First-principles data

Calculations on perovskite-type SmRh3B with PBEsol+SOC yield a magnetic moment of 4.73 μB per formula unit.

Calculations on tetragonal Mg4Sn11Te16 in P4/mmm, tetragonal with r2SCAN+rVV10 yield a magnetic moment of 0.00 μB per formula unit.

With r2SCAN meta-GGA, we obtain for cubic Si15C12N4 in I-43m, cubic a magnetic moment of 0.00 μB per formula unit.

With PBE+D3, we obtain for GdC2 in I4/mmm (remark: in its own antiferromagnetic order) a magnetic moment of 0.00 μB per formula unit.

Calculations on CaPt4In6 in P-6m2 with r2SCAN meta-GGA yield a magnetic moment of 0.00 μB per formula unit.

With WC, we obtain for monoclinic CuV3O8 in C2/m, monoclinic (remark: doubtful: the result may have an error that comes from the set-up or the analysis) a magnetic moment of 0.01 μB per formula unit.

Calculations on tetragonal Tb2O2Te in I4/mmm, tetragonal with r2SCAN meta-GGA (remark: other calculations of this phase find no net moment) yield a magnetic moment of 12.0 μB per formula unit.

With r2SCAN meta-GGA, we obtain for monoclinic Pb2HgO2I2 in C2/m, monoclinic a magnetic moment of 0.00 μB per formula unit.

Calculations on NiO in R-3m with HSE06 hybrid DFT yield a magnetic moment of 0.00 μB per formula unit.

Calculations on orthorhombic SnGe4Si3 in Amm2, orthorhombic with r2SCAN+rVV10 yield a magnetic moment of 0.00 μB per formula unit.

Calculations on SrCu2Si2 in I4/mmm with r2SCAN meta-GGA yield a magnetic moment of 0.00 μB per formula unit.

Calculations on tetragonal Co2RhAl in P4/mmm, tetragonal with DFT (PBEsol) (remark: another spin order may be lower) yield a magnetic moment of 3.39 μB per formula unit.

With HSE06+D3, we obtain for SbICl2 in P21/c a magnetic moment of 0.00 μB per formula unit.

Calculations on Cr2TeO6 in P42/mnm with r2SCAN meta-GGA (remark: not the ground state) yield a magnetic moment of 6.00 μB per formula unit.

Calculations on rhombohedral Zr2VFe3 in R-3m, rhombohedral with mTASK (remark: doubtful) yield a magnetic moment of 3.69 μB per formula unit.

With r2SCAN+rVV10, we obtain for Ho2CuSb4 in P42/nmc (remark: 4f moments left out) a magnetic moment of 0.00 μB per formula unit.